Y7CoIrTe2 [Cm, no. 8] was studied in r2SCAN meta-GGA, where its volume of the unit cell (Z = 2) equals 587.8 Å³.
Within PBE0, Sr2LaTa3O11 [Pn-3] is found to have a conventional cell volume (68 atoms) of 936.4 Å³.
Fe2Cr3O12 [P-1, no. 2] was studied in r2SCAN+U, where its conventional cell volume equals 465.8 Å³, its number of atoms in the cell equals 34 and its volume per atom equals 13.70 Å³.
Zn3Ga [Pm-3m, no. 221] was studied in r2SCAN meta-GGA, where its unit-cell volume equals 60.28 Å³ and its number of formula units Z equals 1.
In3AlAs3Bi [R3m] was studied in GGA-PBEsol, where its unit cell volume (hexagonal axes) equals 696.2 Å³, its number of formula units Z equals 3 and its volume per atom equals 29.01 Å³.
Within MACE-MPA-0 (machine-learned potential), Cs2ThCl6 [Fm-3m, no. 225] is found to have a unit-cell volume (Z = 4) of 1397 Å³ and a volume per atom of 38.82 Å³.
orthorhombic Bi2SiO5 [Cmc21, no. 36] was studied in r2SCAN meta-GGA, where its cell volume V equals 446.7 Å³ and its number of formula units Z equals 4.
MgZr3Ir2NiIn2 [Amm2] was studied in HSE06 hybrid DFT, where its unit cell volume (18 atoms) equals 327.1 Å³.
Within GGA-PBEsol, MnPt5 [P4/mmm] (remark: not the ground state) is found to have a unit cell volume (Z = 1) of 88.20 Å³.
AuGeI5 [C2/c] was studied in r2SCAN+rVV10, where its unit cell volume equals 1195 Å³, its number of atoms in the cell equals 28 and its volume per atom equals 42.68 Å³.
Rb3Ag2NiBr9 [P-3m1, no. 164] was studied in r2SCAN+U+rVV10, where its unit cell volume equals 437.6 Å³ and its number of atoms in the cell equals 15.
Within SevenNet-0 (machine-learned potential), LaTeSe2O [P4/nmm, no. 129] is found to have a conventional cell volume of 250.1 Å³ and a number of formula units Z of 2.